DFT results

With DFT-HSE06, we obtain for trigonal MnSb₂O₆ (#162) a formation energy per atom of -1.54 eV per atom.
With DFT-r2SCAN, we obtain for Ru2MoGa (Fm-3m) a ⟨V_Bader⟩(Ru) of 16.1 Å³, a ⟨V_Bader⟩(Mo) of 13.2 Å³ and a ⟨V_Bader⟩(Ga) of 11.3 Å³.
With DFT-HSE06, we obtain for the Ge_Y-N_O complex in C-type Y₂O₃ a complex binding energy (Ge_Y[+] + N_O[3+] -> (Ge_Y-N_O)[4+], > 0 is attractive) of 1.25 eV, a complex binding energy (Ge_Y[+] + N_O[2+] -> (Ge_Y-N_O)[3+], > 0 is attractive) of 1.17 eV, a complex binding energy (Ge_Y[+] + N_O[0] -> (Ge_Y-N_O)[+], > 0 is attractive) of 1.01 eV, a complex binding energy (Ge_Y[+] + N_O[−] -> (Ge_Y-N_O)[0], > 0 is attractive) of 1.36 eV and a complex binding energy (Ge_Y[−] + N_O[−] -> (Ge_Y-N_O)[2−], > 0 is attractive) of 0.46 eV.
Calculations on the TiNi₃/In₂AsP (110) contact with r²SCAN with HSE06 band edges (remark: this method failed its lab check) yield an n-type Schottky barrier of -0.08 eV and a p-type Schottky barrier of 0.84 eV.
With r²SCAN + spin-orbit coupling, we obtain for electrons in hexagonal YN (#194) a S (900 K, doping 1e+18 cm⁻³) of -581 μV/K, a S (900 K, doping 1e+19 cm⁻³) of -389 μV/K, a S (900 K, doping 1e+20 cm⁻³) of -201 μV/K and a S (900 K, doping 1e+21 cm⁻³) of -66 μV/K.
Calculations on tetragonal Ba₅Sb₂O₂ (#123) with r²SCAN+rVV10 yield a ⟨V_Bader⟩(Ba) of 28.6 Å³, a ⟨V_Bader⟩(Sb) of 58.3 Å³ and a ⟨V_Bader⟩(O) of 19.2 Å³.
Calculations on MgSnPAs (Cc) with MS-B86bl (remark: doubtful: it includes the strain energy of another functional's geometry) yield a formation energy per atom of -0.34 eV per atom.
Calculations on Nb3PbC (Cmcm) with DFT-r2SCAN yield a crystal density of 9.675 g cm⁻³, an average nearest-neighbor distance ⟨d_NN⟩ of 2.336 Å, a lattice parameter along the a axis of 3.320 Å, a b lattice parameter of 12.12 Å, a unit-cell parameter c of 8.495 Å and an average distance from the Pb site to its 8 nearest neighbors of 2.982 Å.
Calculations on Sr2CuAu3Ga4 (P-4m2) with DFT-r2SCAN yield a PDOS(E_F) of strontium 4d orbitals per eV per atom of Sr of 0.52, a PDOS(E_F) of copper 3d orbitals per eV per atom of Cu of 0.12, a PDOS(E_F) of gold 5d orbitals per eV per atom of Au of 0.10, a PDOS(E_F) of gallium 4s orbitals per eV per atom of Ga of 0.053 and a PDOS(E_F) of gallium 4p orbitals per eV per atom of Ga of 0.55.
With DD-r²SCANH, we obtain for BeAl2O4 (Pnma) (on the r2SCAN structure) a theoretical band gap E_g of 10.47 eV. Experimentally, BeAl2O4 (Pnma) has a band gap of 9.0 eV (chrysoberyl, single crystal).
With r²SCAN+rVV10, we obtain for hexagonal BaPdTe (#194) an in-plane electron effective mass m*_ab of 0.43 mₑ and an electron effective mass along the c axis of 1.9 mₑ.
With r²SCAN+rVV10, we obtain for triclinic C₁₄H₁₇NO (#2) a N 2p orbital occupancy per atom of 3.2 and an occupied N 2p band centre relative to the VBM of -4.40 eV.
Calculations on Rb (Fddd) with DFT-r2SCAN yield an ε_1 at 633 nm of -2.4 and an optical dielectric constant (imaginary part, 633 nm) of 0.39.
With DFT-r2SCAN, we obtain for a film of Zn₃Sn on amorphous ZrO₂ (remark: a learned potential made the glass; this method failed a lab check: effective work function on HfO₂) an effective work function of 4.134 eV.
Calculations on tetragonal Zn₂GeSiP₄ (#82) with r²SCANh yield a theoretical band gap E_g of 1.91 eV.
Calculations on NiCO3 (R-3c) with r²SCAN+U yield a pressure coefficient of the highest-frequency mode of 4.5 cm-1/GPa, a Grüneisen constant of the highest-frequency vibration of 0.43, a minimum phonon Gruneisen parameter with a low-frequency cutoff of 50 cm-1 of -0.04 and an elastic bulk modulus of 139 GPa. Measurements on it find a bulk modulus of 131 GPa.
With rev-vdW-DF2, we obtain for monoclinic SnCl₄ (#15) (at 3 GPa) a softest optical mode frequency at q = 0 (negative if unstable) of 51.92 cm⁻¹.
Calculations on BaAuAs (P63/mmc) with r²SCAN+rVV10 yield a C11 of 133 GPa, a C12 of 49.0 GPa, a C13 of 30.6 GPa, a C33 of 83.7 GPa and a C44 of 31.6 GPa.
With DFT-r2SCAN, we obtain for the 99Ru Mössbauer spectrum of Y2MgRu (Pnma) a ruthenium isomer shift referenced to metallic ruthenium of 0.30 mm/s, a nuclear quadrupole coupling constant of ruthenium of -0.60 mm/s, an EFG tensor eigenvalue V_zz for Ru of -7.80 ×10²¹ V/m² and an EFG asymmetry parameter η at the Ru site of 0.03.
With DFT-r2SCAN, we obtain for the (010) surface of Rb2HfS3 (Pnma) a surface ionization potential (semilocal DFT) of 4.11 eV and a surface χ (semilocal DFT) of 1.71 eV.
With r²SCAN+rVV10, we obtain for C19H15N3O3 (P-1) a mean atoms-in-molecules (AIM) charge on C of 0.14 e, a mean atoms-in-molecules (AIM) charge on H of 0.12 e, a mean atoms-in-molecules (AIM) charge on O of -0.74 e and a mean atoms-in-molecules (AIM) charge on N of -0.78 e.
With r²SCAN+rVV10, we obtain for monoclinic Ca₂Pb₃SnTe₆ (#12) a Te 5s orbital occupancy per atom of 1.8, an occupied Te 5s band centre relative to the VBM of -10.95 eV, a Te 5p orbital occupancy per atom of 4.7 and an occupied Te 5p band centre relative to the VBM of -2.28 eV.
With PET-OMAD-S (machine-learned potential), we obtain for BaTl2Se2O8 (R-3m) (+5.4% shear strain between [0001] and [11-20]) a strain energy of 1.914 meV atom⁻¹ and a shear stress τ of 0.659 GPa.
With DFT-r2SCAN, we obtain for Ca2NiPt4Ga3 (P-4m2) an EFG tensor eigenvalue V_zz for Ca of 1.55 ×10²¹ V/m², an EFG asymmetry parameter η at the Ca site of 0.19, a magnitude of the Ca quadrupole coupling constant of 1.53 MHz, a highest zero-field quadrupole resonance frequency of the Ca nuclei of 0.327 MHz, an EFG tensor eigenvalue V_zz for Ni of -1.18 ×10²¹ V/m² and an EFG asymmetry parameter η at the Ni site of 0.00.
With r²SCAN+rVV10, we obtain for orthorhombic NiTiTe₂ (#64) an EFG tensor eigenvalue V_zz for Ni of -1.40 ×10²¹ V/m², an EFG asymmetry parameter η at the Ni site of 0.78, a magnitude of the Ni quadrupole coupling constant of 5.48 MHz, a highest zero-field quadrupole resonance frequency of the Ni nuclei of 3.00 MHz, an EFG tensor eigenvalue V_zz for Ti of 4.00 ×10²¹ V/m² and an EFG asymmetry parameter η at the Ti site of 0.22.
Calculations on orthorhombic Sr₂AuPaS₅ (#36) with r²SCAN+rVV10 yield a ⟨V_Bader⟩(Sr) of 18.9 Å³, a ⟨V_Bader⟩(Au) of 23.2 Å³, a ⟨V_Bader⟩(Pa) of 18.6 Å³ and a ⟨V_Bader⟩(S) of 27.3 Å³.
Calculations on orthorhombic ZnHg₃Se₄ (#38) with Stillinger-Weber (force field) yield a softest optical mode frequency at q = 0 (negative if unstable) of 21.25 cm⁻¹.
Calculations on BaPdZnIn2 (P4/nmm) with DFT-r2SCAN yield a reflectance (λ = 450 nm) of 46 %, a reflectance (λ = 550 nm) of 69 %, a reflectance (λ = 633 nm) of 70 % and a reflectance (λ = 650 nm) of 71 %.
With r²SCAN+U, we obtain for trigonal MnFe₆In₃GaTiO₁₈ (#143) a theoretical band gap E_g of 1.53 eV.
With r²SCAN+rVV10, we obtain for tetragonal La₂InO₂ (#139) a shear modulus μ of 33 GPa and a Young's modulus of 83 GPa.
With DFT-r2SCAN, we obtain for tetragonal Zn₅TeSe₄ (#119) a static relative permittivity of 9.8.
Calculations on Ga2Br2Cl (P-1) with r²SCAN+rVV10 yield a ⟨V_Bader⟩(Ga) of 17.3 Å³, a ⟨V_Bader⟩(Br) of 36.1 Å³ and a ⟨V_Bader⟩(Cl) of 29.9 Å³.